DFT results

Crystal; Symmetry; Method; Energy difference ΔE (non-polar reference minus polar structure) [meV/atom]
Cs₂Mo₃O₉(TeO₃); P6₃; r2SCAN; 87.0
3R-MoTe₂; R3m; r²SCAN+rVV10; 169